Bi<sub>3</sub>BrO<sub>4</sub> (P4/mmm) / SevenNet-0 (machine-learned potential) / unit cell volume (8 atoms) 150.6 Å³
Mg4Al3Cr4SbS16 (P2/m) / HSE06 / unit cell volume 543.2 Å³ / number of atoms in the cell 28 / volume per atom 19.40 Å³
AgCa<sub>2</sub>Sb (Fm-3m) / PET-MAD-S 1.6 (machine-learned potential) / unit cell volume 429.2 Å³ / number of atoms in the cell 16 / volume per atom 26.83 Å³
MoTa (Cmmm) / MACE-MPA-0 (machine-learned potential) / unit cell volume 67.24 Å³ / number of formula units Z 2
Al<sub>2</sub>F<sub>12</sub>GaNa<sub>3</sub> (C2) / r2SCAN / unit cell volume (Z = 2) 484.9 Å³
Mo<sub>2</sub>S<sub>8</sub>TaTi (P-6m2) / rev-vdW-DF2 / unit cell volume 221.7 Å³ / number of atoms in the cell 12 / volume per atom 18.47 Å³
AuInSc (P-62m) / PBEsol / unit cell volume (9 atoms) 179.2 Å³
Br<sub>5</sub>Fr<sub>2</sub>Y (P4/mmm) / r²SCAN+rVV10 / unit cell volume (Z = 1) 343.3 Å³